r²SCAN run on Ag2Au5Zn (space group I4/mmm) finished: density of states at the Fermi level with spin-orbit coupling = 0.30 per eV per atom
r²SCAN run on orthorhombic CrTa3W2 (space group Cmmm) finished: density of states at the Fermi level with spin-orbit coupling = 0.74 per eV per atom, binding energy per atom relative to free atoms (SOC included) = 6.89 eV per atom
r²SCAN run on tetragonal CuFe2PdPt4 (space group P4mm) finished: density of states at the Fermi level with spin-orbit coupling = 0.69 per eV per atom
r²SCAN run on hexagonal La3Ni2PtZn3 (space group P-62m) finished: density of states at the Fermi level with spin-orbit coupling = 0.71 per eV per atom, binding energy per atom relative to free atoms (SOC included) = 3.89 eV per atom
r²SCAN run on tetragonal B2TeZr5 (space group I4/mcm) finished: density of states at the Fermi level with spin-orbit coupling = 0.77 per eV per atom
r²SCAN run on MgAu10 (space group C2/m) finished: density of states at the Fermi level with spin-orbit coupling = 0.27 per eV per atom
r²SCAN run on Y4GaSnN (space group Cmcm) finished: density of states at the Fermi level with spin-orbit coupling = 0.10 per eV per atom
r²SCAN run on tetragonal Ba2GePt4Sb3 (space group P-4m2) finished: density of states at the Fermi level with spin-orbit coupling = 0.47 per eV per atom
r²SCAN run on tetragonal IrLa2SrY (space group P4/mmm) finished: density of states at the Fermi level with spin-orbit coupling = 0.96 per eV per atom
r2SCAN+rVV10 run on monoclinic La5P4Sb (space group C2/m) finished: density of states at the Fermi level with spin-orbit coupling = 0.06 per eV per atom
r2SCAN+rVV10 run on monoclinic CsNpRuS3 (space group P2_1/m) finished: density of states at the Fermi level with spin-orbit coupling = 0.20 per eV per atom
r²SCAN run on Ti6Ir2N (space group C2/m) finished: density of states at the Fermi level with spin-orbit coupling = 0.83 per eV per atom, binding energy per atom relative to free atoms (SOC included) = 5.98 eV per atom
r2SCAN+rVV10 run on orthorhombic FIn3Ir (space group Cmmm) finished: density of states at the Fermi level with spin-orbit coupling = 0.30 per eV per atom
r²SCAN run on monoclinic AsTa3 (space group C2/c) finished: density of states at the Fermi level with spin-orbit coupling = 0.46 per eV per atom
r²SCAN run on tetragonal MgPd9Ta2 (space group P4/mmm) finished: density of states at the Fermi level with spin-orbit coupling = 0.22 per eV per atom
r²SCAN run on tetragonal AgHfIn2 (space group P4/mmm) finished: density of states at the Fermi level with spin-orbit coupling = 0.45 per eV per atom